DFT results

C6H12CoN8O8 in P-1, #2 by r²SCAN+rVV10 => electron effective mass for density of states calculations 12 m_0, effective conduction band density of states (300 K) 1e+21 per cm³, E(next same-spin CB) − E(lowest CB) 0.43 eV, valence-band density-of-states effective mass 19 m_0, effective density of states in the valence band at 300 K 2e+21 per cm³, splitting between the top valence band and the next same-spin band 0.10 eV
orthorhombic Sr2Ge in Pnma, #62 by DFT (r2SCAN) => electron effective mass for density of states calculations 0.35 m_0, effective conduction band density of states (300 K) 5.3e+18 per cm³, splitting between the lowest and second-lowest conduction bands 0.29 eV, hole effective mass 0.61 m_0, valence-band density-of-states effective mass 1.4 m_0, effective density of states in the valence band at 300 K 4.2e+19 per cm³
MnZnO2 in Pna2_1, #33 by r²SCAN+U => electron effective mass for density of states calculations 0.28 m_0, effective conduction band density of states (300 K) 3.8e+18 per cm³, E(next same-spin CB) − E(lowest CB) 3.47 eV, hole effective mass 3.1 m_0, valence-band density-of-states effective mass 6.4 m_0, effective density of states in the valence band at 300 K 4.1e+20 per cm³
PuRhF6 in R-3, #148 by DFT (r2SCAN) => electron effective mass for density of states calculations 3.3 m_0, effective conduction band density of states (300 K) 1.5e+20 per cm³, E(next same-spin CB) − E(lowest CB) 0.03 eV, energy of the opposite-spin conduction band minimum above the CBM 0.25 eV, valence-band density-of-states effective mass 23 m_0, effective density of states in the valence band at 300 K 2.7e+21 per cm³
YbK6Br8 in Fm-3m, #225 by r²SCAN+rVV10 => electron effective mass for density of states calculations 0.39 m_0, effective conduction band density of states (300 K) 6.1e+18 per cm³, splitting between the lowest and second-lowest conduction bands 1.05 eV, splitting of the top two valence bands 0.00 eV
CuNa3Rb2As2 in P6_3/mmc, #194 by r²SCAN+rVV10 => electron effective mass for density of states calculations 0.25 m_0, effective conduction band density of states (300 K) 3.1e+18 per cm³, splitting between the lowest and second-lowest conduction bands 0.58 eV, hole effective mass 2.2 m_0, valence-band density-of-states effective mass 4.1 m_0, effective density of states in the valence band at 300 K 2.1e+20 per cm³
Li4Ni3MnP4O16 in Pm, #6 by r²SCAN+U => electron effective mass for density of states calculations 8.7 m_0, effective conduction band density of states (300 K) 6.5e+20 per cm³, E(next same-spin CB) − E(lowest CB) 0.03 eV, energy of the opposite-spin conduction band minimum above the CBM 0.05 eV, valence-band density-of-states effective mass 17 m_0, effective density of states in the valence band at 300 K 1.7e+21 per cm³
C7H9LiO9S in P-1 by r²SCAN+rVV10 => electron effective mass for density of states calculations 7.4 m_0, effective conduction band density of states (300 K) 5.1e+20 per cm³, splitting between the lowest and second-lowest conduction bands 0.18 eV, hole effective mass 5.6 m_0, valence-band density-of-states effective mass 6.5 m_0, effective density of states in the valence band at 300 K 4.1e+20 per cm³
ZnSnGe2O6 in C2/c by DFT (r2SCAN) => electron effective mass for density of states calculations 2.0 m_0, effective conduction band density of states (300 K) 7.3e+19 per cm³, splitting between the lowest and second-lowest conduction bands 0.77 eV, hole effective mass 3.1 m_0, valence-band density-of-states effective mass 3.2 m_0, effective density of states in the valence band at 300 K 1.4e+20 per cm³
CH6N6O5 in P-1, #2 by r²SCAN+rVV10 => electron effective mass for density of states calculations 18 m_0, effective conduction band density of states (300 K) 1.9e+21 per cm³, splitting between the lowest and second-lowest conduction bands 0.15 eV, hole effective mass 13 m_0, valence-band density-of-states effective mass 13 m_0, effective density of states in the valence band at 300 K 1.2e+21 per cm³
Cs4USe4 in I-42m by r²SCAN+rVV10 => electron effective mass for density of states calculations 16 m_0, effective conduction band density of states (300 K) 1.5e+21 per cm³, E(next same-spin CB) − E(lowest CB) 0.13 eV, energy of the opposite-spin conduction band minimum above the CBM 0.92 eV, hole effective mass 50 m_0, valence-band density-of-states effective mass 16 m_0
CuBaCsBr4 in P2_1/m, #11 by r²SCAN+rVV10 => electron effective mass for density of states calculations 0.40 m_0, effective conduction band density of states (300 K) 6.3e+18 per cm³, splitting between the lowest and second-lowest conduction bands 0.55 eV, hole effective mass 4.9 m_0, valence-band density-of-states effective mass 7.5 m_0, effective density of states in the valence band at 300 K 5.1e+20 per cm³
RaSbO2At in Cmcm, #63 by r²SCAN+rVV10 => electron effective mass for density of states calculations 1.1 m_0, effective conduction band density of states (300 K) 3e+19 per cm³, splitting between the lowest and second-lowest conduction bands 0.89 eV, hole effective mass 2.7 m_0, valence-band density-of-states effective mass 4.7 m_0, effective density of states in the valence band at 300 K 2.6e+20 per cm³
PuSc2Li3Se6 in C2/m, #12 by DFT (r2SCAN) => electron effective mass for density of states calculations 12 m_0, effective conduction band density of states (300 K) 1.1e+21 per cm³, E(next same-spin CB) − E(lowest CB) 0.04 eV, valence-band density-of-states effective mass 19 m_0, effective density of states in the valence band at 300 K 2e+21 per cm³, splitting between the top valence band and the next same-spin band 0.06 eV
AcON in C2/m, #12 by DFT (r2SCAN) => electron effective mass for density of states calculations 2.8 m_0, effective conduction band density of states (300 K) 1.2e+20 per cm³, E(next same-spin CB) − E(lowest CB) 0.00 eV, hole effective mass 1.7 m_0, valence-band density-of-states effective mass 1.9 m_0, effective density of states in the valence band at 300 K 6.5e+19 per cm³
ZrPbGeO5 in C2/c, #15 by DFT (r2SCAN) => electron effective mass for density of states calculations 2.8 m_0, effective conduction band density of states (300 K) 1.2e+20 per cm³, splitting between the lowest and second-lowest conduction bands 0.57 eV, hole effective mass 1.1 m_0, valence-band density-of-states effective mass 1.2 m_0, effective density of states in the valence band at 300 K 3.5e+19 per cm³
Sr4N2S in Cmcm, #63 by DFT (r2SCAN) => electron effective mass for density of states calculations 0.33 m_0, effective conduction band density of states (300 K) 4.8e+18 per cm³, splitting between the lowest and second-lowest conduction bands 0.59 eV, hole effective mass 1.4 m_0, valence-band density-of-states effective mass 1.7 m_0, effective density of states in the valence band at 300 K 5.5e+19 per cm³
AlMnCe3S7 in P6_3, #173 by DFT (r2SCAN) => electron effective mass for density of states calculations 41 m_0, effective conduction band density of states (300 K) 6.7e+21 per cm³, E(next same-spin CB) − E(lowest CB) 0.00 eV, valence-band density-of-states effective mass 33 m_0, effective density of states in the valence band at 300 K 4.9e+21 per cm³, splitting between the top valence band and the next same-spin band 0.00 eV
AgInSe2 in Pna21 by r²SCAN+rVV10 => electron effective mass for density of states calculations 0.072 m_0, effective conduction band density of states (300 K) 4.9e+17 per cm³, splitting between the lowest and second-lowest conduction bands 1.28 eV, hole effective mass 0.76 m_0, valence-band density-of-states effective mass 0.98 m_0, effective density of states in the valence band at 300 K 2.4e+19 per cm³
UMgRbBr6 in P-31c, #163 by r²SCAN+U => electron effective mass for density of states calculations 7.1 m_0, effective conduction band density of states (300 K) 4.7e+20 per cm³, E(next same-spin CB) − E(lowest CB) 0.00 eV, energy of the opposite-spin conduction band minimum above the CBM 0.25 eV, valence-band density-of-states effective mass 35 m_0, effective density of states in the valence band at 300 K 5.3e+21 per cm³
MnSb2S4 in C2/m, #12 by r²SCAN+rVV10 => electron effective mass for density of states calculations 0.46 m_0, effective conduction band density of states (300 K) 7.8e+18 per cm³, E(next same-spin CB) − E(lowest CB) 0.90 eV, hole effective mass 1.0 m_0, valence-band density-of-states effective mass 2.3 m_0, effective density of states in the valence band at 300 K 9e+19 per cm³
HfAs2O7 in P21/c by DFT (r2SCAN) => electron effective mass for density of states calculations 0.58 m_0, effective conduction band density of states (300 K) 1.1e+19 per cm³, splitting between the lowest and second-lowest conduction bands 0.25 eV, hole effective mass 42 m_0, valence-band density-of-states effective mass 20 m_0, effective density of states in the valence band at 300 K 2.2e+21 per cm³
NaUSn2S6 in R3 by r²SCAN+rVV10 => electron effective mass for density of states calculations 3.1 m_0, effective conduction band density of states (300 K) 1.4e+20 per cm³, E(next same-spin CB) − E(lowest CB) 0.36 eV, energy of the opposite-spin conduction band minimum above the CBM 0.10 eV, hole effective mass 1.7 m_0, valence-band density-of-states effective mass 3.5 m_0
OsTiCaO6 in C2, #5 by DFT (r2SCAN) => electron effective mass for density of states calculations 8.5 m_0, effective conduction band density of states (300 K) 6.2e+20 per cm³, E(next same-spin CB) − E(lowest CB) 0.01 eV, hole effective mass 48 m_0, valence-band density-of-states effective mass 19 m_0, effective density of states in the valence band at 300 K 2.1e+21 per cm³
RbSbB2O6 in Pmn2_1, #31 by DFT (r2SCAN) => electron effective mass for density of states calculations 0.66 m_0, effective conduction band density of states (300 K) 1.3e+19 per cm³, splitting between the lowest and second-lowest conduction bands 0.78 eV, hole effective mass 5.0 m_0, valence-band density-of-states effective mass 14 m_0, effective density of states in the valence band at 300 K 1.3e+21 per cm³
PmRhTe in F-43m by DFT (r2SCAN) => electron effective mass for density of states calculations 1.5 m_0, effective conduction band density of states (300 K) 4.5e+19 per cm³, splitting between the lowest and second-lowest conduction bands 0.26 eV, hole effective mass 0.26 m_0, valence-band density-of-states effective mass 0.84 m_0, effective density of states in the valence band at 300 K 1.9e+19 per cm³
InRb4Br5 in I4, #79 by r²SCAN+rVV10 => electron effective mass for density of states calculations 5.1 m_0, effective conduction band density of states (300 K) 2.9e+20 per cm³, splitting between the lowest and second-lowest conduction bands 0.33 eV, hole effective mass 1.2 m_0, valence-band density-of-states effective mass 4.5 m_0, effective density of states in the valence band at 300 K 2.4e+20 per cm³
AcIn2CsBr6 in R3, #146 by r²SCAN+rVV10 => electron effective mass for density of states calculations 3.6 m_0, effective conduction band density of states (300 K) 1.7e+20 per cm³, splitting between the lowest and second-lowest conduction bands 0.14 eV, hole effective mass 3.0 m_0, valence-band density-of-states effective mass 3.2 m_0, effective density of states in the valence band at 300 K 1.4e+20 per cm³
ErGdO2Br2 in P4mm, #99 by r²SCAN+rVV10 => electron effective mass for density of states calculations 23 m_0, effective conduction band density of states (300 K) 2.8e+21 per cm³, E(next same-spin CB) − E(lowest CB) 0.00 eV, hole effective mass 1.7 m_0, valence-band density-of-states effective mass 1.8 m_0, effective density of states in the valence band at 300 K 6.2e+19 per cm³
Bi2TlNa2Rb3 in P3m1, #156 by r²SCAN+rVV10 => electron effective mass for density of states calculations 3.0 m_0, effective conduction band density of states (300 K) 1.3e+20 per cm³, splitting between the lowest and second-lowest conduction bands 0.50 eV, hole effective mass 0.98 m_0, valence-band density-of-states effective mass 1.6 m_0, effective density of states in the valence band at 300 K 4.9e+19 per cm³
ZnLiKP2O7 in Pmc2_1, #26 by DFT (r2SCAN) => electron effective mass for density of states calculations 0.55 m_0, effective conduction band density of states (300 K) 1e+19 per cm³, splitting between the lowest and second-lowest conduction bands 0.82 eV, hole effective mass 6.1 m_0, valence-band density-of-states effective mass 7.7 m_0, effective density of states in the valence band at 300 K 5.4e+20 per cm³
V3SrK2F12 in C2/m, #12 by r²SCAN+U => electron effective mass for density of states calculations 10 m_0, effective conduction band density of states (300 K) 8.3e+20 per cm³, E(next same-spin CB) − E(lowest CB) 0.00 eV, energy of the opposite-spin conduction band minimum above the CBM 1.80 eV, hole effective mass 3.5 m_0, valence-band density-of-states effective mass 3.4 m_0